| Formula | Space group | Method | Result |
|---|---|---|---|
| K2PbCr2O8 | R-3m | r2SCAN meta-GGA | K 3p orbital occupancy per atom 6.0; K 3p-band center vs. VBM (occupied states) -11.05 eV; Pb 6s orbital occupancy per atom 1.9; Pb 6s-band center vs. VBM (occupied states) -5.11 eV; Pb 6p orbital occupancy per atom 0.7; Pb 6p-band center vs. VBM (occupied states) -3.23 eV |
| Ag3(AsF6)Br2 | C2/m | r2SCAN meta-GGA | Br 4p orbital occupancy per atom 5.5; Br 4p-band center vs. VBM (occupied states) -2.66 eV; F 2p orbital occupancy per atom 5.6; F 2p-band center vs. VBM (occupied states) -5.16 eV |
| Bi3S3Se | P21/m, #11 | r²SCAN+rVV10 | Bi 6s orbital occupancy per atom 2.0; centroid of the occupied Bi 6s PDOS (EF = 0) -11.38 eV; Bi 6p orbital occupancy per atom 2.3; Se 4p orbital occupancy per atom 4.5; centroid of the occupied Se 4p PDOS (EF = 0) -3.85 eV; S 3p orbital occupancy per atom 4.6 |
| B11H6NO18 | C2/c, #15 | r²SCAN+rVV10 | N 2p orbital occupancy per atom 4.2; N 2p-band center vs. VBM (occupied states) -6.43 eV; H 1s orbital occupancy per atom 0.4; H 1s-band center vs. VBM (occupied states) -6.42 eV; B 2p orbital occupancy per atom 1.1; B 2p-band center vs. VBM (occupied states) -4.82 eV |